Calculated properties

We ran r²SCAN on As substituting for Ge in GeBiTe3 in P-1 (1 in 6) and found that its substitution energy is -0.03 eV. When Al2Ti3O in P4132 is calculated with r²SCAN, the density is 4.35 g/cm³, the energy above competing phases is -48 meV/atom, the cohesive energy is 5.30 eV/atom and the states at Fermi level is 0.37 per eV per atom. We ran r²SCAN on Pt3RuLa2Si4 in P-4m2 and found that its resistivity times mean free path along worst axis is 116 ×10⁻¹⁶ Ω m². When Mg3Bi in P63/mmc is calculated with r²SCAN, the plasma frequency is 5.86 eV, the rms Fermi velocity is 9.24 ×10⁵ m/s, the resistivity times mean free path is 13.7 ×10⁻¹⁶ Ω m², the lowest plasma frequency is 5.33 eV, the highest plasma frequency is 6.78 eV and the resistivity times mean free path along best axis is 10.6 ×10⁻¹⁶ Ω m². When bcc Nb(110) on orthorhombic CuSbS2(001) is calculated with r2SCAN+rVV10 with HSE06 band edges (remark: this method failed a lab check: a barrier's change between two metals on one substrate), the electron barrier is 0.907 eV and the hole barrier is 0.732 eV. We ran r²SCAN on InCoSr in Pnma (on the lattice of SrIrIn) and found that its density of states within about 0.4 eV of the Fermi level is 1.156 states/eV per atom, its shear modulus (Hill average) is 15.98 GPa, its Young's modulus (Hill average) is 42.73 GPa, its Poisson's ratio (Hill average) is 0.337, its longitudinal speed of sound in a polycrystal is 3.271 km/s and its transverse speed of sound in a polycrystal is 1.620 km/s. When PdNiO3 in R-3 is calculated with r2SCAN+U, the mean spins with what they induce (Ni) is 2 μB. When Zn2Fe2C in P-3m1 (double counting: fixed, bands: r2scan, kelvin: 600) is calculated with r2SCAN+DMFT at 600 K with a fixed double counting, the magnetic ions' share of the states at the poorer edge of the gap by DMFT, taken as 0 if there is no gap or a wide band sets it is 0.00 %. We ran PBEsol on ZnCd3S2Te2 in R3m (remark: without LO-TO splitting) and found that its highest zone-center phonon frequency is 304 cm-1. When MoMn in P4/nmm is calculated with PBEsol (remark: not the ground state), the density is 9.485 g/cm³, the mean distance to the nearest neighbour is 2.521 Å, the lattice constant a is 3.019 Å, the lattice constant c is 5.795 Å and the mean distance from the Mo site to its 14 nearest neighbours is 2.774 Å. When ZnY2Se4 in Fd-3m is calculated with r2SCAN+rVV10, the bulk over shear modulus is 2.47, the longitudinal sound speed is 4.42 km/s, the transverse sound speed is 2.26 km/s, the mean sound speed is 2.54 km/s, the Debye temperature is 253 K and the minimum lattice thermal conductivity is 0.56 W/(m K). When CsKAu2Se2 in Amm2 is calculated with r2SCAN+rVV10, the energy above hull is 19 meV/atom, the cohesive energy is 3.27 eV/atom, the density is 6.21 g/cm³ and the formation energy with spin-orbit coupling is -0.796 eV/atom. When Ni6ZnIn in P4/mmm is calculated with r²SCAN, the states at the Fermi level is 0.63 per eV per atom. We ran HSE06 on SnCl2 (stannous chloride) in Pnma (on the lattice of SnBr2) and found that its calculated smallest direct gap is 3.710 eV. In experiments on unstrained SnCl2 (Pnma), the band gap is 3.9 eV. We ran HSE06 on chalcopyrite zinc germanium arsenide and found that its isotropic shear modulus is 43.4 GPa, its isotropic Young's modulus is 107 GPa, its isotropic Poisson's ratio is 0.239, its elastic constant C11 is 109 GPa, its elastic constant C12 is 47.6 GPa and its elastic constant C13 is 49.3 GPa. When alabandite (manganese sulfide) is calculated with r²SCAN, the formation energy is -1.08 eV/atom. When it is measured, the formation enthalpy is -213.8 kJ/mol, or -1.108 eV/atom (alabandite, 298.15 K). When ZnK3F6 in P-1 is calculated with HSE06, the volume is 16.8 Å³/atom. We ran r²SCAN on a (10-1)-oriented Nb2Ca4O9 surface in P21/c and found that its surface energy is 1.13 J/m2. We ran r2SCAN+rVV10 on amorphous Se0.81Ge0.11S0.08 (remark: a learned potential made the glass) and found that its density is 4.006 g/cm³, its Young's modulus is 11.645 GPa, its mean coordination is 2.220, its mean bond length is 2.348 Å and its formation energy is -0.012 eV/atom. When NaCs3Se4 in Immm (on the lattice of Cs3NaTe4) is calculated with PBEsol+D3(BJ), the calculated band gap is 0.43 eV. When PdLaF6 in P-1 is calculated with r²SCAN, the mean electron effective mass is 6.90 m_e. When mobile holes (h⁺) in CaBa2B6O12 in R-3 is calculated with HSE06 with spin–orbit coupling, the highest power factor over relaxation time (300 K) is 17 ×10¹⁰ W/(m K² s), the highest power factor over relaxation time (600 K) is 18 ×10¹⁰ W/(m K² s) and the highest power factor over relaxation time (900 K) is 18 ×10¹⁰ W/(m K² s). We ran PBEsol+DMFT at 600 K on LiMn2N3 in Cmc21 and found that its magnetic ions' share of the states at the poorer edge of the gap by DMFT, taken as 0 if there is no gap or a wide band sets it is 0.00 % and its mean lasting moment of the Mn atoms by DMFT is 1.90 μB. We ran HSE06 on Pt5PdCo2 in I4/mmm (+2.4% uniaxial strain along [001]) and found that its net magnetic moment is 0.88 μB/atom. When Pa2LiK3Se6 in C2/m is calculated with r2SCAN+rVV10, the band centre from the valence band top (filled shells, Se 4p) is -2.91 eV. When GaInNAs in Pm is calculated with SevenNet-l3i5 (machine-learned potential) (remark: without LO-TO splitting), the highest zone-center phonon frequency is 418 cm-1. When SnSrBr6 in Fm-3m is calculated with LDA, the calculated smallest direct gap is 0.765 eV. When Tb4Si3S12 in P21/c is calculated with HSE06 (remark: 4f levels left out), the calculated band gap is 3.29 eV. We ran PBEsol on a (100)-oriented AlCu2Ni surface in I4/mmm (5.3 Å film) and found that its calculated band gap is 0.00 eV. We ran r2SCAN+rVV10 on hexagonal Cr2AlC(0001) on rhombohedral Sb2TeSe2(0001) (remark: this method failed a lab check: work of separation) and found that its work of separation is 1.85 J/m². When an Al_Zn center in ZnCdTe2 in R3m is calculated with HSE06, the transition level above valence band (+1/0) is 1.67 eV and the transition level below conduction band (+1/0) is 0.01 eV. When M-fergusonite thulium niobate is calculated with r²SCAN, the rms displacement at 298 K (O, a) is 0.081 Å, the rms displacement at 298 K (O, b) is 0.079 Å and the rms displacement at 298 K (O, c) is 0.082 Å.